[r²SCAN] SnAg₄Sc [P6/mmm]: ΔE_hull = 105 meV atom⁻¹, cohesive energy per atom = 3.27 eV/atom, electronic density of states at the Fermi level N(EF) = 0.33 per eV per atom, bare Sommerfeld coefficient = 4.62 mJ/(mol K²), mass density = 8.50 g/cm^3, heat of formation with spin-orbit effects included = -0.145 eV/atom
[r2SCAN+rVV10] amorphous H40Si30N20O10 at 2.102 g/cm³ (remark: a learned potential made the glass): vibrational contribution to the entropy at 300 K = 1.23 k_B per atom, zero-point energy = 156 meV atom⁻¹
[r²SCAN] TbO₂H [P2₁/m]: heat capacity at constant volume (50 K) = 11.2 J/(mol K), heat capacity at constant volume (100 K) = 29.6 J/(mol K), heat capacity at constant volume (200 K) = 57.2 J/(mol K), heat capacity at constant volume (298 K) = 71.2 J/(mol K), heat capacity at constant volume (600 K) = 85.2 J/(mol K), heat capacity at constant volume (1000 K) = 90.0 J/(mol K)
[r²SCAN] BaMgZnS3 [Cmcm]: vibrational entropy at 50 K = 21.0 J/(mol K), vibrational entropy at 100 K = 64.8 J/(mol K), vibrational entropy at 200 K = 140.4 J/(mol K), vibrational entropy at 298 K = 193.8 J/(mol K), vibrational entropy at 600 K = 294.0 J/(mol K), vibrational entropy at 1000 K = 369.6 J/(mol K)
[r²SCAN] ZnH₂Se₂O₈ [P2₁/c]: vibrational entropy at 50 K = 25 J/(mol K), vibrational entropy at 100 K = 74 J/(mol K), vibrational entropy at 200 K = 168 J/(mol K), vibrational entropy at 298 K = 243 J/(mol K), vibrational entropy at 600 K = 413 J/(mol K), vibrational entropy at 1000 K = 559 J/(mol K)
[PBEsol+DMFT] YTiB4 [Pmma], 2 + 2 superlattice: electronic specific-heat coefficient γ = 3.870 mJ/(mol K²)
[r²SCAN] glassy Zr₀.₆₉W₀.₁₉B₀.₀₇P₀.₀₅ (remark: a learned potential made the glass): vibrational contribution to the entropy at 300 K = 4.33 k_B per atom, zero-point energy = 31.0 meV atom⁻¹
[r²SCAN] Ir₂Rh₂Ni [Immm]: ΔE_hull = 32 meV atom⁻¹, cohesive energy per atom = 5.95 eV/atom, electronic density of states at the Fermi level N(EF) = 1.16 per eV per atom, bare Sommerfeld coefficient = 13.65 mJ/(mol K²), mass density = 16.17 g/cm^3, heat of formation with spin-orbit effects included = -0.007 eV/atom
[r²SCAN] AlAu₆Cu₂ [P4₂/mnm]: ΔE_hull = 0.0 meV atom⁻¹, cohesive energy per atom = 3.70 eV/atom, electronic density of states at the Fermi level N(EF) = 0.29 per eV per atom, bare Sommerfeld coefficient = 6.12 mJ/(mol K²), mass density = 15.57 g/cm^3, heat of formation with spin-orbit effects included = -0.160 eV/atom
[r2SCAN+rVV10] Hg4CdTe5 [P3m1]: ΔE_hull = 8 meV atom⁻¹, cohesive energy per atom = 1.91 eV/atom, electronic density of states at the Fermi level N(EF) = 0.004 per eV per atom, bare Sommerfeld coefficient = 0.09 mJ/(mol K²), mass density = 7.42 g/cm^3, heat of formation with spin-orbit effects included = -0.236 eV/atom
[PBEsol+DMFT] cubic SnNb₃: electronic specific-heat coefficient γ = 22.280 mJ/(mol K²) [experiment: Sommerfeld coefficient 54.8 mJ/(mol K²) (A15)]
[PBEsol+DMFT] CuPtCo [P4mm]: electronic specific-heat coefficient γ = 48.60 mJ/(mol K²)